1. C1 Si1 Ta1 Ti1 [R3m, rhombohedral]: PBEsol cell volume (hexagonal axes) 159.3 Å³, number of formula units Z 3
2. HfNb3N4 [I4/mmm]: MACE-MPA-0 (machine-learned potential) cell volume (16 atoms) 179.3 Å³
3. CaSnTe2 [R-3m]: r²SCAN cell volume (hexagonal axes, Z = 3) 395.6 Å³
4. Co1 Fe2 Ni1 Pd2 [P4mm, tetragonal]: EAM (force field) unit-cell volume 75.57 Å³, number of atoms in the cell 6, volume per atom 12.59 Å³
5. Ga1 Rh2 Si1 [P2_1/m, monoclinic]: r²SCAN unit cell volume 113.1 Å³, number of formula units Z 2
6. RbKZn2F6 [Fm-3m]: SevenNet-l3i5 (machine-learned potential) unit cell volume 574.6 Å³, number of formula units Z 4, volume per atom 14.37 Å³
7. Cl6 Mo1 Rb1 V1 [P3m1, trigonal]: r2SCAN+rVV10 unit cell volume (9 atoms) 249.8 Å³
8. O13 V6 [C2/m, monoclinic]: r2SCAN+D3 unit cell volume (Z = 2) 428.6 Å³
9. Ag2 As2 Cu1 Fr3 [C2/m, monoclinic]: HSE06 volume of the unit cell 554.3 Å³, number of atoms in the cell 16
10. Au1 Ni1 [R-3m, rhombohedral]: MACE-MPA-0 (machine-learned potential) volume of the conventional unit cell (hexagonal axes) 88.52 Å³, number of formula units Z 3
11. Cs2 O8 Se1 Te1 [I-4m2, tetragonal]: r²SCAN cell volume 507.1 Å³, number of atoms in the cell 24
12. Ca1 Co1 N1 [P4_2/mmc, tetragonal]: r²SCAN conventional cell volume (6 atoms) 89.22 Å³, volume per atom 14.87 Å³